First-principles data

AcAlO₆SrTi (211) surface (F4̄3m, #216); r2SCAN; surface energy: 1.52 J/m2
HoNiSc (210) surface (Pnma, #62), ISPIN = 1; r2SCAN; surface energy: 1.28 J/m2
BiCa₂MnO₆ (010) surface (P1̄, #2); r2SCAN; surface energy: 0.84 J/m2
CdHg₂S₄Zn (112̄0) surface (P3m1, #156), 6.1 Å thin film; MACE-MPA-0 (machine-learned potential); surface energy: 0.23 J/m2
GaMgNiRu (110) surface (F4̄3m, #216), 4.2 Å thin film; HISS (remark: doubtful: it includes the strain energy of another functional's geometry); surface energy: 1.72 J/m2
Cs3Hg4 (C2/m), (100) surface; r²SCAN+rVV10 (remark: perhaps lowered by a distortion); surface energy: 0.24 J/m2
tetragonal BFe₂ (103) surface; r2SCAN; surface energy: 2.86 J/m2
Cu₄PdPt₅ (110) surface (P4/mmm, #123), 7.7 Å thin film; MACE-MPA-0 (machine-learned potential); surface energy: 1.75 J/m2